With r2SCAN+U, we obtain for Sr4Ni3O9 (strontium nickel oxide) (space group P321) a volume of the conventional unit cell (48 atoms) of 601.4 Å³.